Calculated properties

At the r2SCAN with HSE06 band edges level, a substitutional lanthanum impurity at the strontium site in SrGa$_2$Si$_2$O$_8$ in No. 14 (Δμ at the growth limit of lowest defect ΔH$_f$) (remark: further charges may be stable) shows a defect formation energy at the valence band maximum (q = +1) of -3.64 eV and a defect formation energy at the valence band maximum (q = -1) of 7.27 eV.
At the r2SCAN with HSE06 band edges level, interstitial H in K2NiF4-type Ca2SiO4 in I4/mmm (in the growth that favours it most) shows a defect formation energy at the valence band maximum (q = +1) of -0.76 eV, a defect formation energy at the valence band maximum (q = 0) of 3.47 eV and a defect formation energy at the valence band maximum (q = -1) of 6.16 eV.
According to r2SCAN with HSE06 band edges, the silicon self-interstitial in CuSi$_2$P$_3$ in No. 9 (Δμ at the growth limit of lowest defect ΔH$_f$) (remark: further charges may be stable) has a defect formation energy at the valence band maximum (q = +2) of 2.63 eV, a defect formation energy at the valence band maximum (q = +1) of 3.32 eV and a defect formation energy at the valence band maximum (q = 0) of 4.09 eV.
According to r2SCAN+rVV10 with HSE06 band edges, a substitutional iron impurity at the indium site in chalcopyrite InAlAs$_2$ (Δμ at the growth limit of lowest defect ΔH$_f$) has a defect formation energy at the valence band maximum (q = +1) of 1.75 eV, a defect formation energy at the valence band maximum (q = 0) of 1.11 eV, a defect formation energy at the valence band maximum (q = -1) of 2.04 eV and a defect formation energy at the valence band maximum (q = -2) of 4.05 eV.
According to r2SCAN with HSE06 band edges, a substitutional gallium impurity at the germanium site in Ag$_2$GeO$_3$ in No. 19 (assuming phase equilibrium with the bulk decomposition products) (remark: further charges may be stable) has a defect formation energy at the valence band maximum (q = -1) of 1.54 eV.
According to r2SCAN+rVV10 with HSE06 band edges, a substitutional nitrogen impurity at the tellurium site in CdZnTe$_2$ in No. 160 (3a site (0, 0, 0.62), most favorable growth conditions for the defect) has a defect formation energy at the valence band maximum (q = 0) of 2.80 eV and a defect formation energy at the valence band maximum (q = -1) of 2.86 eV.
According to r2SCAN with HSE06 band edges, F on O's site in BaAg2O2 in I41/amd (in equilibrium with the phases into which the crystal would decompose) has a defect formation energy at the valence band maximum (q = 0) of 2.71 eV and a defect formation energy at the valence band maximum (q = -1) of 4.84 eV.
According to r2SCAN with HSE06 band edges, a substitutional nickel impurity at the magnesium site in Bi$_2$MgO$_4$ in No. 12 (Δμ at the growth limit of lowest defect ΔH$_f$) has a defect formation energy at the valence band maximum (q = +2) of -1.94 eV, a defect formation energy at the valence band maximum (q = +1) of -1.01 eV, a defect formation energy at the valence band maximum (q = -1) of 3.76 eV, a defect formation energy at the valence band maximum (q = -2) of 7.20 eV and a defect formation energy at the valence band maximum (q = -4) of 13.78 eV.
At the r2SCAN with HSE06 band edges level, a tungsten-site vacancy in YWN$_3$ in No. 11 (assuming phase equilibrium with the bulk decomposition products) shows a defect formation energy at the valence band maximum (q = -3) of 13.10 eV and a defect formation energy at the valence band maximum (q = -4) of 15.72 eV.
According to r2SCAN with HSE06 band edges, a substitutional aluminum impurity at the zirconium site in Ba$_6$SrZr(BO$_3$)$_6$ in No. 148 (Δμ at the growth limit of lowest defect ΔH$_f$) (remark: further charges may be stable) has a defect formation energy at the valence band maximum (q = -1) of 1.90 eV.
According to r2SCAN with HSE06 band edges, the silicon self-interstitial in TiSiO$_4$ in No. 216 (Δμ at the growth limit of lowest defect ΔH$_f$) (remark: further charges may be stable) has a defect formation energy at the valence band maximum (q = +2) of -2.24 eV and a defect formation energy at the valence band maximum (q = 0) of 4.53 eV.
At the r2SCAN with HSE06 band edges level, a titanium-site vacancy in layered perovskite Sr$_2$TiO$_4$ (Δμ at the growth limit of lowest defect ΔH$_f$) shows a defect formation energy at the valence band maximum (q = +3) of 2.21 eV, a defect formation energy at the valence band maximum (q = +2) of 2.92 eV, a defect formation energy at the valence band maximum (q = +1) of 3.78 eV, a defect formation energy at the valence band maximum (q = 0) of 5.00 eV, a defect formation energy at the valence band maximum (q = -1) of 6.56 eV and a defect formation energy at the valence band maximum (q = -2) of 8.11 eV.
At the r2SCAN with HSE06 band edges level, Cl on O's site in BaMoO3(SeO3) in P21/c (site 4e at 0.49 0.15 0.33, in the growth that favours it most) (remark: further charges may be stable) shows a defect formation energy at the valence band maximum (q = +1) of -0.81 eV, a defect formation energy at the valence band maximum (q = 0) of 2.23 eV and a defect formation energy at the valence band maximum (q = -1) of 5.18 eV.
At the r2SCAN with HSE06 band edges level, a sulfur-site vacancy in Ag$_2$CuPS$_4$ in No. 82 (Δμ at the growth limit of lowest defect ΔH$_f$) (remark: further charges may be stable) shows a defect formation energy at the valence band maximum (q = +2) of 1.38 eV and a defect formation energy at the valence band maximum (q = 0) of 1.20 eV.
At the r2SCAN with HSE06 band edges level, a substitutional sodium impurity at the zinc site in ZnInGaO$_4$ in No. 160 (Δμ at the growth limit of lowest defect ΔH$_f$) (remark: further charges may be stable) shows a defect formation energy at the valence band maximum (q = +1) of 2.55 eV, a defect formation energy at the valence band maximum (q = 0) of 2.34 eV and a defect formation energy at the valence band maximum (q = -1) of 3.21 eV.
At the r2SCAN with HSE06 band edges level, a substitutional nickel impurity at the antimony site in monoclinic NaSbS$_2$ (Δμ at the growth limit of lowest defect ΔH$_f$) shows a defect formation energy at the valence band maximum (q = +1) of 1.13 eV, a defect formation energy at the valence band maximum (q = 0) of 0.75 eV, a defect formation energy at the valence band maximum (q = -1) of 1.05 eV and a defect formation energy at the valence band maximum (q = -3) of 3.73 eV.
At the r2SCAN+rVV10 with HSE06 band edges level, Si on As's site in Sr3As4 in Fdd2 (site 16b at 0.09 0.5 0.0, in the growth that favours it most) shows a defect formation energy at the valence band maximum (q = +1) of 1.39 eV, a defect formation energy at the valence band maximum (q = 0) of 1.60 eV and a defect formation energy at the valence band maximum (q = -1) of 2.22 eV.
According to r2SCAN with HSE06 band edges, Be on B's site in w-BN in P63mc (in the growth that favours it most) (remark: further charges may be stable) has a defect formation energy at the valence band maximum (q = 0) of 2.61 eV and a defect formation energy at the valence band maximum (q = -1) of 2.96 eV.
At the r2SCAN with HSE06 band edges level, a substitutional magnesium impurity at the aluminum site in SrGaAlS$_4$ in No. 125 (Δμ at the growth limit of lowest defect ΔH$_f$) (remark: further charges may be stable) shows a defect formation energy at the valence band maximum (q = +1) of 2.30 eV, a defect formation energy at the valence band maximum (q = 0) of 1.68 eV and a defect formation energy at the valence band maximum (q = -1) of 2.64 eV.
At the r2SCAN with HSE06 band edges level, a gallium-on-yttrium antisite in orthorhombic perovskite YGaO$_3$ (Δμ at the growth limit of lowest defect ΔH$_f$) (remark: further charges may be stable) shows a defect formation energy at the valence band maximum (q = +1) of 0.80 eV, a defect formation energy at the valence band maximum (q = 0) of 1.56 eV, a defect formation energy at the valence band maximum (q = -1) of 6.39 eV and a defect formation energy at the valence band maximum (q = -2) of 11.06 eV.
According to r2SCAN+rVV10 with HSE06 band edges, hydrogen at an interstitial site in Mg$_3$HgTe$_4$ in No. 215 (Δμ at the growth limit of lowest defect ΔH$_f$) has a defect formation energy at the valence band maximum (q = +1) of 0.55 eV and a defect formation energy at the valence band maximum (q = -1) of 3.19 eV.
According to r2SCAN with HSE06 band edges, N on Se's site in BaCuSeF in P4/nmm (in the growth that favours it most) has a defect formation energy at the valence band maximum (q = -1) of 4.92 eV.
According to r2SCAN+rVV10 with HSE06 band edges, a substitutional chlorine impurity at the oxygen site in C$_4$H$_{12}$CaO$_{10}$ in No. 2 (2i site, fractional coordinates 0.3, 0.14, 0.4, in equilibrium with the competing phases the host would decompose into) has a defect formation energy at the valence band maximum (q = +1) of -1.40 eV and a defect formation energy at the valence band maximum (q = -1) of 4.93 eV.
At the r2SCAN with HSE06 band edges level, F on S's site in AgGaGeS4 in I-4 (in the growth that favours it most) shows a defect formation energy at the valence band maximum (q = +1) of -0.20 eV, a defect formation energy at the valence band maximum (q = 0) of 1.50 eV and a defect formation energy at the valence band maximum (q = -1) of 2.92 eV.